Computed values

Ca2Ge3O8 in C2/m by r²SCAN -> conventional cell volume 303.7 Å³, number of formula units Z 2
hexagonal YIr3Al2 in #191 by r²SCAN -> cell volume V (6 atoms) 101.1 Å³
orthorhombic TlGaPAs in #25 by MACE-MPA-0 (machine-learned potential) -> volume of the unit cell (4 atoms) 102.6 Å³, volume per atom 25.65 Å³
CdPb4Se5 in I4/mmm by LDA -> unit cell volume (20 atoms) 529.6 Å³
orthorhombic AgCuScSe3 in #63 by r2SCAN+rVV10 -> conventional cell volume 486.2 Å³, number of formula units Z 4
orthorhombic Ge2ZrTiO8 in #35 by GGA-PBEsol -> unit cell volume 251.7 Å³, number of formula units Z 2, volume per atom 10.49 Å³
monoclinic LuGa3O6 in #8 by MACE-MPA-0+D3(BJ) (machine-learned potential) -> unit cell volume (20 atoms) 235.9 Å³
tetragonal HfZrV2Ge2 in #107 by mBEEF -> volume of the unit cell (12 atoms) 195.7 Å³